Computed values

With PBEsol, we obtain for α-HGaO₂ a volume of the conventional unit cell of 130.0 Å³ and a number of atoms in the cell of 16.